When Pt5Cu (C2/m, #12) is calculated with PET-OMat-S (machine-learned potential), the unit cell volume is 180.6 Å³ and the number of atoms in the cell is 12.
We ran MACE-MPA-0 (machine-learned potential) on zinc-blende gallium bismide and found that its unit cell volume is 259.8 Å³, its number of formula units Z is 4 and its volume per atom is 32.47 Å³.
When SbPO2F6 (P-1, #2) is calculated with HSE06+D3(BJ), the unit cell volume (Z = 2) is 289.4 Å³.
When LaAgZn3 (Cmcm, #63) is calculated with r²SCAN, the unit cell volume is 403.0 Å³, the number of formula units Z is 4 and the volume per atom is 20.15 Å³.
When MgGa2Se2Te2 (P1) is calculated with r2SCAN+D4, the unit cell volume is 199.9 Å³ and the number of formula units Z is 1.
When C6H4BrNO (P21/c) is calculated with r2SCAN+D3(BJ), the unit cell volume is 613.2 Å³ and the number of formula units Z is 4.
When Ca4TeSe3 (R3m, #160) is calculated with r²SCAN, the unit cell volume (hexagonal axes) is 895.4 Å³ and the number of formula units Z is 3.
We ran GGA-PBEsol on Ca2AuGa (Amm2, #38) and found that its unit cell volume is 200.1 Å³ and its number of formula units Z is 2.
We ran DFT-LDA on CdPtH6 (R-3) and found that its unit cell volume (hexagonal axes, Z = 3) is 206.0 Å³.
We ran r²SCAN on Mg11V10O21 (P-3m1, #164) and found that its unit cell volume is 401.5 Å³ and its number of formula units Z is 1.
We ran r2SCAN+rVV10 on indium(II) oxide (I4/mmm, #139) and found that its unit cell volume (Z = 4) is 144.4 Å³.
We ran GFN1-xTB (tight binding) on platinum disulphide (P-3m1, #164) and found that its unit cell volume is 48.55 Å³ and its number of atoms in the cell is 3.
We ran rev-vdW-DF2 on ZrSSe (P3m1, #156) and found that its unit cell volume (Z = 1) is 71.81 Å³.
We ran r²SCAN on HfZr2Sb2N2 (R-3m, #166) and found that its unit cell volume (hexagonal axes) is 388.1 Å³ and its number of atoms in the cell is 21.
When Rb2K2SeS (Pmn21) is calculated with r²SCAN, the unit cell volume is 411.6 Å³ and the number of atoms in the cell is 12.
We ran HSE on HgZn4Se2Te3 (R3m) and found that its unit cell volume (hexagonal axes, 30 atoms) is 832.6 Å³.
When Ca2TiNbO6 (P21/m, #11) is calculated with r2SCAN+U, the unit cell volume (Z = 2) is 237.8 Å³.
We ran rev-vdW-DF2 on selenium hydride (P42nm, #102) and found that its unit cell volume (6 atoms) is 99.45 Å³.
We ran r2SCAN+rVV10 on AgGa4P3Se2 (P-4m2) and found that its unit cell volume is 1741 Å³ and its number of atoms in the cell is 80.
When CePa2O7 (R-3m, #166) is calculated with r2SCAN+rVV10, the unit cell volume (hexagonal axes, 30 atoms) is 402.9 Å³ and the volume per atom is 13.43 Å³.
We ran r²SCAN on KCmPd6 (Fm-3m) and found that its unit cell volume (32 atoms) is 570.6 Å³ and its volume per atom is 17.83 Å³.
We ran AM05 on HfZrTi2Pd4Cu4Al4 (I-42m) and found that its unit cell volume is 470.7 Å³ and its number of formula units Z is 2.
When K2MgGeCl6 (R-3) is calculated with HSE, the unit cell volume (hexagonal axes, 30 atoms) is 791.8 Å³ and the volume per atom is 26.39 Å³.
When silicon(IV) oxide (Ama2, #40) is calculated with GGA-PBE, the unit cell volume (Z = 8) is 377.0 Å³.